Simulation summary

According to r²SCAN + SOC, BaAgBiTe3 [P21/m] (remark: The undoped crystal's own electrons and holes change the coefficient by 10 μV/K or more up to 10¹⁸ per cm³ at 300 K, up to 10¹⁹ at 600 K and up to 10²⁰ at 900 K, and the second set's often at heavier doping and lower temperature too. Those values, of which some even have their sign reversed, hang on the gap, and on giving electrons and holes the same relaxation time. r2SCAN usually makes a gap too narrow. HSE06 gives these bands a gap of 0.54 eV) has an intrinsic Seebeck coefficient along the least conductive principal axis at 300 K of -176 uV/K.

According to r²SCAN + SOC, CaAu2GeSe4 [I222, No. 23] (remark: The undoped crystal's own electrons and holes change the coefficient by 10 μV/K or more up to 10¹⁸ per cm³ at 900 K, and the second set's often at heavier doping and lower temperature too. Those values hang on the gap, and on giving electrons and holes the same relaxation time. r2SCAN usually makes a gap too narrow. HSE06 gives these bands a gap of 1.52 eV) has a 600 K thermoelectric power (TEP) without doping of -159 uV/K and a 900 K thermoelectric power (TEP) without doping of -94 uV/K.

At the r²SCAN + SOC level, Ag4TeO5 [I4/m, No. 87] (remark: The undoped crystal's own electrons and holes change the coefficient by 10 μV/K or more up to 10¹⁹ per cm³ at 300 K, up to 10²¹ at 600 K and up to 10²¹ at 900 K, and the second set's often at heavier doping and lower temperature too. Those values, of which some even have their sign reversed, hang on the gap, and on giving electrons and holes the same relaxation time. r2SCAN usually makes a gap too narrow. HSE06 gives these bands a gap of 0.86 eV) shows an intrinsic Seebeck coefficient along the a axis at 300 K of -179 uV/K, an intrinsic Seebeck coefficient along the a axis at 600 K of -126 uV/K, an intrinsic Seebeck coefficient along the a axis at 900 K of -119 uV/K, an intrinsic c-axis thermopower at 300 K of -167 uV/K, an intrinsic c-axis thermopower at 600 K of -116 uV/K and an intrinsic c-axis thermopower at 900 K of -100 uV/K.

At the r²SCAN + SOC level, BaCdAsF [P4/nmm, No. 129] shows an intrinsic Seebeck coefficient along the a axis at 600 K of -442 uV/K, an intrinsic Seebeck coefficient along the a axis at 900 K of -286 uV/K, an intrinsic c-axis thermopower at 600 K of -1098 uV/K and an intrinsic c-axis thermopower at 900 K of -758 uV/K.

At the HSE06 + SOC level, NaNbSe2 [P6_3/mmc, No. 194] shows an intrinsic Seebeck coefficient along the a axis at 600 K of 112 uV/K and an intrinsic Seebeck coefficient along the a axis at 900 K of 110 uV/K.

At the HSE06 + SOC level, CuSbS3 [R-3, No. 148] shows an intrinsic Seebeck coefficient along the a axis at 600 K of -300 uV/K, an intrinsic Seebeck coefficient along the a axis at 900 K of -111 uV/K, an intrinsic c-axis thermopower at 600 K of -730 uV/K and an intrinsic c-axis thermopower at 900 K of -506 uV/K.

According to r²SCAN + SOC, wurtz-stannite Cu2HgSiSe4 (remark: The undoped crystal's own electrons and holes change the coefficient by 10 μV/K or more up to 10¹⁹ per cm³ at 600 K and up to 10²⁰ at 900 K, and the second set's often at heavier doping and lower temperature too. Those values, of which some even have their sign reversed, hang on the gap, and on giving electrons and holes the same relaxation time. r2SCAN usually makes a gap too narrow. HSE06 gives these bands a gap of 1.01 eV) has an intrinsic Seebeck coefficient along the a axis at 300 K of -307 uV/K, an intrinsic Seebeck coefficient along the a axis at 600 K of -170 uV/K, an intrinsic Seebeck coefficient along the a axis at 900 K of -131 uV/K, a Seebeck tensor component Sbb at 300 K without doping of -432 uV/K, a Seebeck tensor component Sbb at 600 K without doping of -223 uV/K and a Seebeck tensor component Sbb at 900 K without doping of -158 uV/K.

According to HSE06 + SOC, hexagonal WC has an intrinsic Seebeck coefficient along the a axis at 300 K of 1 uV/K, an intrinsic Seebeck coefficient along the a axis at 600 K of 6 uV/K, an intrinsic Seebeck coefficient along the a axis at 900 K of 14 uV/K, an intrinsic c-axis thermopower at 300 K of 4 uV/K, an intrinsic c-axis thermopower at 600 K of 8 uV/K and an intrinsic c-axis thermopower at 900 K of 13 uV/K.